| compound | space group | case | functional | result |
|---|---|---|---|---|
| K3HS2O8 | C2/c | - | DFT (r2SCAN) | K/μ 1.95; longitudinal sound velocity 4.33 km/s; transverse sound velocity 2.39 km/s; average acoustic velocity 2.66 km/s; Debye temperature TD 329 K; minimum lattice contribution to the thermal conductivity 0.87 W/(m K) |
| Sc2RuGe | P4/mmm | - | DFT (r2SCAN) | N(EF) 0.42 per eV per atom |
| Fe8Ga2Si (40-3) surface | C2/m | - | DFT (r2SCAN) | vacuum work function 4.57 eV |
| InAs1−xPx (x = 0.9375)/InxAl1−xAs (x = 0.3125) interface (substrate: InP(001)) | - | - | HSE06 with spin–orbit coupling | conduction-band edge of the second layer above that of the first layer 0.517 eV; valence-band edge of the first layer above that of the second layer -0.117 eV; computed band gap Eg of the first layer 1.309 eV; computed band gap Eg of the second layer 1.709 eV |
| RbKSiSe3 | C2/m | - | r²SCAN+rVV10 | mean Bader charge on rubidium atoms 0.82 e; mean Bader charge on potassium atoms 0.82 e; mean Bader charge on silicon atoms 2.23 e; mean Bader charge on selenium atoms -1.29 e |
| LaAu5In | I-4m2 | - | DFT (r2SCAN) | absolute value of eQV_zz/h at the indium nucleus 105 MHz; highest nuclear quadrupole resonance frequency of indium 17.5 MHz |
| MgNi2O3 | Immm | T/K = 300 | r²SCAN+U | lattice thermal conductivity κL in the a direction 38 W/(m K); b-axis lattice thermal conductivity 35 W/(m K); lattice part of the thermal conductivity along c 32 W/(m K) |
| In3AsP2 (010) surface | Cc | top layer In2AsP, then In2P2, from the bulk band edges | r²SCAN+rVV10 | CBM depth below vacuum 4.56 eV |